We ran r2SCAN+D3(BJ)-ATM on trigonal In4PAsSb2 (P3m1, trigonal) and found that its conventional cell volume (8 atoms) is 245.5 Å³ and its volume per atom is 30.69 Å³. When tetragonal Ba2HfO4 (I4/mmm, tetragonal) is calculated with r2SCAN, the volume of the unit cell (Z = 2) is 234.0 Å³ and the volume per atom is 16.72 Å³. When cubic BaPdZn3 (Pm-3m, cubic) is calculated with HSEsol, the unit cell volume (Z = 1) is 114.9 Å³. We ran PBE+U on tetragonal Cs4CuNiF8 (P4/mmm, tetragonal) and found that its cell volume V (Z = 1) is 274.0 Å³. We ran LDA on SnTaS3Se (P3m1) and found that its volume of the conventional unit cell (6 atoms) is 123.5 Å³. When D019 Ti3In (P63/mmc) is calculated with PBEsol, the volume of the unit cell (8 atoms) is 139.7 Å³. We ran PBEsol on trigonal CaMgS2O8 (P-3m1, trigonal) and found that its cell volume V is 147.8 Å³, its number of formula units Z is 1 and its volume per atom is 12.32 Å³. We ran r2SCAN+rVV10 on cubic Sc3TlB (Pm-3m, cubic) and found that its unit-cell volume (Z = 1) is 101.2 Å³. We ran r2SCAN on tetragonal Y4Ir3Au (P4/mmm, tetragonal) and found that its unit cell volume (Z = 1) is 165.4 Å³ and its volume per atom is 20.67 Å³. When trigonal LaYO3 (P3m1, trigonal) is calculated with PBE, the conventional cell volume is 76.03 Å³ and the number of atoms in the cell is 5. When trigonal Co2Zn2Ge (P-3m1, trigonal) is calculated with r2SCAN, the volume of the unit cell is 66.33 Å³ and the number of atoms in the cell is 5. We ran r2SCAN on orthorhombic Sn3GeO8 (Cmmm, orthorhombic) and found that its conventional cell volume is 272.6 Å³ and its number of formula units Z is 2. We ran SCAN+rVV10 on MgCd4SSe4 (Imm2) and found that its unit-cell volume is 542.1 Å³ and its number of atoms in the cell is 20. We ran PBEsol on orthorhombic BaScCuSe3 (Cmcm, orthorhombic) and found that its unit-cell volume is 555.8 Å³ and its number of atoms in the cell is 24. When trigonal Ba3Au2Cd2As4 (P-3m1, trigonal) is calculated with HSE06, the cell volume V (Z = 1) is 303.6 Å³. When monoclinic TeCl4 (C2/c, monoclinic) is calculated with revPBE (remark: it relaxed far from the starting structure), the unit-cell volume is 4370 Å³ and the number of atoms in the cell is 80. We ran PET-OMAD-S (machine-learned potential) on orthorhombic InGa2As3 (Imm2, orthorhombic) and found that its unit-cell volume is 293.5 Å³ and its number of atoms in the cell is 12. When Ge7Si (P-4m2) is calculated with PET-OMAD-S (machine-learned potential), the unit cell volume is 179.0 Å³, the number of formula units Z is 1 and the volume per atom is 22.37 Å³. When tetragonal Ca2MnPd7P3 (I-4m2, tetragonal) is calculated with r2SCAN, the unit cell volume is 437.6 Å³ and the number of formula units Z is 2. When tetragonal La2MnPN2 (P4/mmm, tetragonal) is calculated with r2SCAN, the cell volume (Z = 1) is 103.6 Å³. We ran SevenNet-l3i5 (machine-learned potential) on hexagonal NaH (P6_3/mmc, hexagonal) and found that its cell volume V (Z = 2) is 56.21 Å³ and its volume per atom is 14.05 Å³. When Sc3Ru2Fe (Cmmm) is calculated with PET-OMat-S (machine-learned potential), the volume of the unit cell is 197.4 Å³, the number of atoms in the cell is 12 and the volume per atom is 16.45 Å³. When BeMg4S5 (R3m) is calculated with PET-OMat-S (machine-learned potential), the conventional cell volume (hexagonal axes, Z = 3) is 640.2 Å³. We ran HSE06 on TaWMo4RuIr (Pmm2) and found that its cell volume (8 atoms) is 123.1 Å³.